{"compound": "tetragonal In2BeS4", "space_group": "I-42m", "system": "T = 600 K", "method": "r2SCAN", "50% quantile of the κ_L-weighted phonon frequency distribution for a 100 nm grain size [cm⁻¹]": 49, "90% quantile of the κ_L-weighted phonon frequency distribution for a 100 nm grain size [cm⁻¹]": 88}
{"compound": "AgAlSe2", "space_group": "P42/m", "system": "at 300 K", "method": "r²SCAN+rVV10", "50% quantile of the κ_L-weighted phonon frequency distribution for a 100 nm grain size [cm⁻¹]": 68, "90% quantile of the κ_L-weighted phonon frequency distribution for a 100 nm grain size [cm⁻¹]": 158}
{"compound": "orthorhombic Al2Ga2Bi2O9", "space_group": "Pbam", "system": "T = 600 K", "method": "r2SCAN", "50% quantile of the κ_L-weighted phonon frequency distribution for a 100 nm grain size [cm⁻¹]": 60, "90% quantile of the κ_L-weighted phonon frequency distribution for a 100 nm grain size [cm⁻¹]": 284}
{"compound": "wurtzite MnO", "space_group": "P63mc", "system": "at 300 K", "method": "r²SCAN+U", "50% quantile of the κ_L-weighted phonon frequency distribution for a 100 nm grain size [cm⁻¹]": 95, "90% quantile of the κ_L-weighted phonon frequency distribution for a 100 nm grain size [cm⁻¹]": 168}